r²SCAN-L run on BeCd3Te2Se2 (space group Cmm2, No. 35) finished: unit-cell volume (Z = 2) = 458.3 Å³